At the vdW-DF-cx level, ordered Sn0.3Si0.7 (#119) (uniaxial strain ∥ [110]: +1.5%) (remark: doubtful: the average over energy may be far from the value at the Fermi level itself, and can even change the other way) shows a density of electronic states g(E) within roughly 0.2 eV on either side of the Fermi level of 0.134 states/eV per atom.
According to r2SCAN+rVV10, amorphous SnZnSiOx (Sn:Zn:Si = 66:29:5) (remark: a learned potential made the glass; this method failed its lab check; its conductivities tend to be low) has an Allen-Feldman thermal conductivity at 100 K of 0.435 W/m·K, an Allen-Feldman thermal conductivity at 150 K of 0.576 W/m·K, an Allen-Feldman thermal conductivity at 200 K of 0.672 W/m·K, an Allen-Feldman thermal conductivity at 250 K of 0.738 W/m·K, an Allen-Feldman thermal conductivity at 400 K of 0.841 W/m·K and an Allen-Feldman thermal conductivity at 500 K of 0.873 W/m·K.